r²SCAN+U run on Ba3FeRu2O9 (barium iron ruthenium oxide) (P63/mmc) finished: vibrational contribution to the entropy at 50 K = 27 J/(mol K), vibrational contribution to the entropy at 100 K = 96 J/(mol K), vibrational contribution to the entropy at 200 K = 234 J/(mol K), vibrational contribution to the entropy at 298 K = 346 J/(mol K), vibrational contribution to the entropy at 600 K = 582 J/(mol K), vibrational contribution to the entropy at 1000 K = 766 J/(mol K)
r²SCAN run on gallium niobate (GaNbO4) (C2/m) finished: frequency of the lowest Γ-point optical mode (negative values denote imaginary frequencies) = 110.8 cm^-1, direction-averaged CLTE at 300 K = 3.367 ppm/°C, mode-averaged Grüneisen parameter at T = 300 K = 0.773, constant-pressure heat capacity at 300 K = 111.36 J/(mol K), entropy at 298.15 K = 106.08 J/(mol K)
r²SCAN+rVV10 run on Ga12Se53S35 glass (at.%) (remark: a learned potential made the glass) finished: S_vib at T = 300 K = 4.63 k_B per atom, E_ZPE = 32.0 meV/atom
r²SCAN run on intermetallic CuAu2Zn6 (C2/m) finished: E_hull = 39 meV/atom, E_coh = 2.31 eV per atom, DOS at the Fermi level = 0.22 per eV per atom, bare Sommerfeld coefficient = 4.59 mJ/(mol K²), D_calc = 10.9 g/cm3, heat of formation with spin-orbit effects included = -0.146 eV per atom
PBEsol+DMFT run on PdNiAs (palladium nickel arsenide) (P-62m) finished: Sommerfeld coefficient γ = 5.544 mJ/(mol K²)
r²SCAN run on intermetallic Ti4Fe (I4/m) finished: E_hull = 42 meV/atom, E_coh = 4.73 eV per atom, DOS at the Fermi level = 1.12 per eV per atom, bare Sommerfeld coefficient = 13.25 mJ/(mol K²), D_calc = 5.29 g/cm3
r²SCAN run on Y3Np2O10 (yttrium neptunium oxide) (C2/m) finished: E_hull = 7 meV/atom, E_coh = 6.88 eV per atom, DOS at the Fermi level = 0.17 per eV per atom, bare Sommerfeld coefficient = 6.1 mJ/(mol K²), D_calc = 7.94 g/cm3, heat of formation with spin-orbit effects included = -3.605 eV per atom
r²SCAN run on AgBiOF2 (Cmcm) finished: vibrational contribution to the entropy at 50 K = 25.0 J/(mol K), vibrational contribution to the entropy at 100 K = 62.0 J/(mol K), vibrational contribution to the entropy at 200 K = 122.0 J/(mol K), vibrational contribution to the entropy at 298 K = 165.0 J/(mol K), vibrational contribution to the entropy at 600 K = 247.5 J/(mol K), vibrational contribution to the entropy at 1000 K = 310.0 J/(mol K)